- hexagonal dichromium boride in P6₂22: DFT (PBE) unit cell volume 169.0 Å³, number of atoms in the cell 18
- trigonal KCu₃S₂ in P3̄m1: HSEsol volume of the unit cell (6 atoms) 140.5 Å³
- monoclinic SnGeTe₂ in Cm: PET-OMat-S (machine-learned potential) cell volume V (8 atoms) 246.6 Å³
- orthorhombic La₂IrCu₃ in Fmmm: r2SCAN meta-GGA unit cell volume (48 atoms) 1001 Å³
- monoclinic CdAl₂GeSbAs₃ in Cm: OFR2 volume of the conventional unit cell (Z = 2) 402.4 Å³, volume per atom 25.15 Å³
- tetragonal hafnium titanate in P4̄2₁m: DFT (PBE) unit cell volume 141.0 Å³, number of atoms in the cell 12, volume per atom 11.75 Å³
- Na4I3Br in Pm-3m: r²SCAN+rVV10 unit-cell volume 249.0 Å³, number of atoms in the cell 8
- orthorhombic ZnBi₂O₆ in Pmn2₁: DFT (PBE) cell volume V 252.8 Å³, number of formula units Z 2
- monoclinic zirconyl oxalate in C2/c: HSE06+D3 volume of the conventional unit cell 406.1 Å³, number of formula units Z 4
- tetragonal NdAgAs₂ in P4/nmm: r2SCAN meta-GGA unit-cell volume (8 atoms) 173.6 Å³
- tetragonal SrZn₂N₂ in I4₁/amd: r2SCAN meta-GGA cell volume V (Z = 4) 325.0 Å³
- rhombohedral CaIrF₆ in R3̄: r²SCAN+rVV10 cell volume (hexagonal axes, Z = 3) 337.9 Å³, volume per atom 14.08 Å³
- orthorhombic InCrO₄ in Cmmm: r²SCAN+U volume of the unit cell (12 atoms) 132.7 Å³
- BeSe in P63/mmc: PET-OMAD-S (machine-learned potential) volume of the conventional unit cell 57.80 Å³, number of atoms in the cell 4
- hexagonal Ti₆BAs₂ in P6̄2m: DFT (PBEsol) unit cell volume (9 atoms) 129.7 Å³
- hexagonal AgIn(CO₃)₂ in P6₃/m: r²SCAN+rVV10 volume of the conventional unit cell (Z = 2) 233.2 Å³, volume per atom 11.66 Å³
- monoclinic Mg₆PdGa₃ in P2₁/m: r2SCAN meta-GGA cell volume V 369.2 Å³, number of atoms in the cell 20, volume per atom 18.46 Å³
- ScPt2Sn in Pmmn: r2SCAN meta-GGA volume of the conventional unit cell 140.3 Å³, number of formula units Z 2
- orthorhombic Sc₆AlN₇ in Immm: HISS conventional cell volume 303.3 Å³, number of formula units Z 2
- orthorhombic W₃Ag in Cmmm: EAM (force field) unit cell volume 132.6 Å³, number of formula units Z 2, volume per atom 16.57 Å³
- tetragonal ZrAg₅ in P4/mmm: r²SCAN+rVV10 unit cell volume 106.5 Å³, number of formula units Z 1
- orthorhombic Sn₃ZnO₄ in Cmmm: DFT (PBEsol) cell volume 225.1 Å³, number of atoms in the cell 16
- trigonal KPt₃In₅Ga in P3̄m1: r²SCAN+rVV10 conventional cell volume 500.8 Å³, number of atoms in the cell 20, volume per atom 25.04 Å³
- LuFe4Al8 in I4/mmm: DFT (PBE) cell volume (26 atoms) 374.7 Å³, volume per atom 14.41 Å³
- monoclinic GdCuHg₆Cd₈Te₈Se₈ in Pm: r²SCAN+rVV10 cell volume (32 atoms) 1001 Å³
- tetragonal TiTaIr₂ in P4/mmm: DFT (PBEsol) volume of the unit cell (4 atoms) 60.36 Å³, volume per atom 15.09 Å³
- YPtSb in F-43m: r2SCAN meta-GGA cell volume V (Z = 4) 285.5 Å³
- hexagonal NbSn₃S₈ in P6̄m2: PBE+D3(BJ) volume of the unit cell (12 atoms) 252.4 Å³
- tetragonal ScAgSe₂ in P4̄2₁m: r2SCAN meta-GGA unit cell volume 175.7 Å³, number of formula units Z 2
- tetragonal SnHf₃Se₈ in P4̄: DFT (PBEsol) conventional cell volume 369.6 Å³, number of atoms in the cell 12, volume per atom 30.80 Å³
- monoclinic Pt₂SnBi₂ in P2₁/m: r²SCAN+rVV10 conventional cell volume 249.1 Å³, number of formula units Z 2
- hexagonal AuGaS₂ in P6̄m2: PBE+D3(BJ) unit-cell volume (12 atoms) 275.0 Å³